Simulation summary

CdHgS2 [I-42d, no. 122] | r²SCAN | volume of the unit cell 411.3 Å³ | number of formula units Z 4